YMgRuH₆ (F4̄3m); DFT (r2SCAN); density ρ: 4.50 g/cm³; formation energy ΔE_cp relative to the most competing phases: 49 meV atom⁻¹; cohesive energy of the solid: 3.37 eV per atom; density of states at the Fermi energy: 0.26 per eV per atom
GeSiO₄ (I4₁md); DFT (r2SCAN); density ρ: 5.34 g/cm³; formation energy ΔE_cp relative to the most competing phases: 97 meV atom⁻¹; cohesive energy of the solid: 5.64 eV per atom
AgBiP₂Se₆ (R3̄); r²SCAN+rVV10; density ρ: 5.52 g/cm³; formation energy ΔE_cp relative to the most competing phases: -17 meV atom⁻¹; cohesive energy of the solid: 3.14 eV per atom
CaIn₃ (P6₃/mmc), nonmagnetic calculation; DFT (r2SCAN); density ρ: 6.16 g/cm³; cohesive energy of the solid: 2.72 eV per atom; density of states at the Fermi energy: 0.378 per eV per atom